Calculated properties

intermetallic NiPt2Ga4 [P4/mmm] | r2SCAN | crystallographic density Dx: 11.60 g cm⁻³ | cohesive energy per atom: 4.36 eV per atom | N(EF): 0.467 per eV per atom
CsCu2F5 (cesium copper fluoride) [C2/c] | r2SCAN | crystallographic density Dx: 4.76 g cm⁻³ | ΔE vs. competing phases: -4 meV per atom | cohesive energy per atom: 3.77 eV per atom
K2PdBr4 (potassium palladium bromide) [P4/mmm] | r²SCAN+rVV10 | crystallographic density Dx: 3.68 g cm⁻³ | ΔE vs. competing phases: -18 meV per atom | cohesive energy per atom: 3.05 eV per atom; vs measured: density = 3.559 g/cm³
Ta4GaC3 [P3m1] | r2SCAN | crystallographic density Dx: 13.57 g cm⁻³ | ΔE vs. competing phases: 7 meV per atom | cohesive energy per atom: 7.84 eV per atom | N(EF): 0.30 per eV per atom
Li2CoTe2 [Pmma] | r2SCAN | crystallographic density Dx: 4.34 g cm⁻³ | ΔE vs. competing phases: 113 meV per atom | cohesive energy per atom: 3.14 eV per atom
Th2S (thorium sulfide) [R-3m] | r2SCAN | crystallographic density Dx: 9.68 g cm⁻³ | cohesive energy per atom: 6.08 eV per atom | N(EF): 0.614 per eV per atom
CuScCl4 (copper scandium chloride) [I41/a] | r²SCAN+D4 | crystallographic density Dx: 3.43 g cm⁻³ | ΔE vs. competing phases: 123 meV per atom
BaSi3 (barium silicide) [P63/mmc] | PBE | crystallographic density Dx: 3.94 g cm⁻³ | ΔE vs. competing phases: 59 meV per atom | cohesive energy per atom: 4.11 eV per atom | N(EF): 0.37 per eV per atom
AcGaO3 (actinium gallium oxide) [R-3c] | r2SCAN | crystallographic density Dx: 9.30 g cm⁻³ | ΔE vs. competing phases: -46 meV per atom | cohesive energy per atom: 5.94 eV per atom
Cr2AlC MAX phase | PBEsol | crystallographic density Dx: 5.51 g cm⁻³ | N(EF): 0.73 per eV per atom; vs measured: density = 5.21 g/cm³ (ceramic)
Hg2TeS [R-3m] | PBEsol | crystallographic density Dx: 9.794 g cm⁻³ | nearest-neighbor distance averaged over all atoms: 2.829 Å | a-axis lattice constant: 4.025 Å | c lattice constant: 20.33 Å | average distance from the Hg site to its 6 nearest neighbors: 2.879 Å
Ba2 F2 S3 Sn1 [Pnma] | r2SCAN | crystallographic density Dx: 4.56 g cm⁻³ | ΔE vs. competing phases: -56 meV per atom | cohesive energy per atom: 4.70 eV per atom
Ac2 Ge1 I2 [R-3m] | r²SCAN+rVV10 | crystallographic density Dx: 6.29 g cm⁻³ | ΔE vs. competing phases: -19 meV per atom | cohesive energy per atom: 4.39 eV per atom
Cl1 F2 Na1 [R-3m] | r²SCAN+rVV10 | crystallographic density Dx: 2.45 g cm⁻³ | ΔE vs. competing phases: 19 meV per atom | cohesive energy per atom: 2.84 eV per atom
CdZrO3 [Pnma] | r2SCAN | crystallographic density Dx: 6.62 g cm⁻³ | ΔE vs. competing phases: 39 meV per atom | cohesive energy per atom: 5.77 eV per atom
LiAgI2 (lithium silver iodide) [P4/nmm] | r2SCAN | crystallographic density Dx: 5.42 g cm⁻³ | ΔE vs. competing phases: 37 meV per atom | cohesive energy per atom: 2.55 eV per atom
H1 Na2 Sb1 Sr1 [P42/mmc] | r²SCAN+rVV10 | crystallographic density Dx: 3.64 g cm⁻³ | ΔE vs. competing phases: 38 meV per atom | cohesive energy per atom: 2.57 eV per atom
Pt2GaI7 (platinum gallium iodide) [I41] | r²SCAN+D4 | crystallographic density Dx: 5.75 g cm⁻³ | ΔE vs. competing phases: 80 meV per atom
Na2WTcO6 [P21/c] | r²SCAN+U | crystallographic density Dx: 6.28 g cm⁻³ | ΔE vs. competing phases: 13 meV per atom
K3InP2 (potassium indium phosphide) [Ibam] | r²SCAN+rVV10 | crystallographic density Dx: 2.64 g cm⁻³ | ΔE vs. competing phases: -21 meV per atom | cohesive energy per atom: 2.61 eV per atom; vs measured: density = 2.58 g/cm³ (orthorhombic, X-ray density)
RuP2 (ruthenium phosphide) [Cmc21] | PBE | crystallographic density Dx: 6.27 g cm⁻³ | ΔE vs. competing phases: 333 meV per atom | cohesive energy per atom: 4.87 eV per atom | N(EF): 0.32 per eV per atom; vs measured: RuP2 (loellingite, Pnnm): density = 6.26 g/cm³ (298 K)
HfSnS3 (hafnium tin sulfide) [Pnma] | r2SCAN | crystallographic density Dx: 5.29 g cm⁻³ | ΔE vs. competing phases: -15 meV per atom | cohesive energy per atom: 4.99 eV per atom; vs measured: density = 5.578 g/cm³ (orthorhombic, calculated from X-ray cell)
Er1 I1 S1 [Pmmn] | rev-vdW-DF2 | crystallographic density Dx: 5.48 g cm⁻³ | ΔE vs. competing phases: -3 meV per atom; vs measured: Er1 I1 S1 (hexagonal): density = 5.39 g/cm³ (X-ray density)
LiSrPo3 [Cmcm] | r2SCAN | crystallographic density Dx: 7.11 g cm⁻³ | ΔE vs. competing phases: 45 meV per atom | cohesive energy per atom: 2.95 eV per atom | N(EF): 0.14 per eV per atom
NaLi2AgO2 (sodium lithium silver oxide) [Ibam] | r2SCAN | crystallographic density Dx: 4.25 g cm⁻³ | ΔE vs. competing phases: 82 meV per atom | cohesive energy per atom: 3.49 eV per atom
Cu1 Ge1 O3 [Cc] | rev-vdW-DF2 | crystallographic density Dx: 5.47 g cm⁻³ | ΔE vs. competing phases: 147 meV per atom; vs measured: Cu1 Ge1 O3 (Pmma): density = 5.1 g/cm³ (300 K)
ZrMoP (zirconium molybdenum phosphide) [P-62m] | r2SCAN | crystallographic density Dx: 7.57 g cm⁻³ | ΔE vs. competing phases: -35 meV per atom | cohesive energy per atom: 5.98 eV per atom | N(EF): 0.38 per eV per atom
C11 I2 La8 N22 [C2/m] | r²SCAN+rVV10 | crystallographic density Dx: 4.45 g cm⁻³ | ΔE vs. competing phases: 3 meV per atom | cohesive energy per atom: 6.28 eV per atom
Sr2FeTiO6 (strontium iron titanium oxide) [R-3m] | r²SCAN+U | crystallographic density Dx: 5.30 g cm⁻³ | ΔE vs. competing phases: 28 meV per atom
Ru2OsBe [P4/mmm] | r2SCAN | crystallographic density Dx: 13.67 g cm⁻³ | cohesive energy per atom: 6.21 eV per atom | N(EF): 0.711 per eV per atom
Li5 S1 Sb1 [I41md] | r²SCAN+rVV10 | crystallographic density Dx: 2.65 g cm⁻³ | ΔE vs. competing phases: 94 meV per atom | cohesive energy per atom: 2.97 eV per atom
K2AgNbO4 (potassium silver niobium oxide) [Amm2] | r2SCAN | crystallographic density Dx: 4.41 g cm⁻³ | ΔE vs. competing phases: 27 meV per atom | cohesive energy per atom: 4.86 eV per atom